Simulation summary

r²SCAN+rVV10 run on C24H32N8O6S2 (P-1) finished: conventional cell volume = 678.2 Å³, number of formula units Z = 1